{"compound": "orthorhombic Ga2Te5 (gallium telluride)", "space_group": "Cmc21", "method": "strained cells' levels (r2SCAN, without spin-orbit coupling)", "hole deformation potential [eV]": 1.9}
{"compound": "Cu2SnBr6", "space_group": "R-3", "method": "strained cells' levels (r2SCAN, without spin-orbit coupling)", "hole deformation potential [eV]": 0.8}
{"compound": "half-Heusler VCoSn", "system": "temperature: 300, bands: hse06, carriers: holes, doping: 19", "method": "strained cells' levels (r2SCAN, without spin-orbit coupling)", "hole deformation potential [eV]": 0.9}
{"compound": "monoclinic Ga4SnSe7 (gallium tin selenide)", "space_group": "Pc", "method": "strained cells' levels (r2SCAN, without spin-orbit coupling)", "hole deformation potential [eV]": 0.7}